Crystal  Symmetry  Method  C44 [GPa]  C55 [GPa]  C66 [GPa]  C15 [GPa]  C25 [GPa]  C35 [GPa]
monoclinic C5H6S4  C2/c, #15  r2SCAN+rVV10  4.9  8.9  6.9  -0.6  -1.4  4.4